DFT results

Cu2SiTe3 [Cc], interstitial Cu, in the growth that favours it most / r²SCAN+rVV10 with HSE06 band edges (remark: further charges may be stable) / formation energy with the Fermi level at midgap: 1.20 eV
BaTiF6 [R-3] / r2SCAN meta-GGA / formation enthalpy: -3.91 eV/atom